r2SCAN meta-GGA gives monoclinic Ca3CoGa3 in C2/m, monoclinic a cell volume per atom of 23 Å3/atom.
r2SCAN meta-GGA gives monoclinic YMg5Pt6 in P2/m, monoclinic a cell volume per atom of 16 Å3/atom.